Computed values

Boltzmann transport at a constant relaxation time (r2SCAN's bands fitted to HSE06's, with spin-orbit coupling) run on Ni1 P8 Pt3 (R3̄, No. 148), temperature: 600, bands: hse06, doping: 21 finished: p-type Seebeck coefficient S (CRTA, p = 10²¹ cm⁻³, T = 600 K) = 74 μV/K, conductivity mass for p-type doping of 10²¹ cm⁻³ at 600 K = 0.31 m0, complexity factor N_v*K* for p-type doping of 10²¹ carriers/cm³ at 600 K = 8.2, maximum p-type power factor at 600 K (τ = 10 fs) = 69.1 μW/(cm K²), p-type PF_max (best axis, 600 K, τ = 10 fs) = 70.0 μW/(cm K²), p-type PF_best/PF_worst at 600 K and the optimal doping for the best axis = 1.0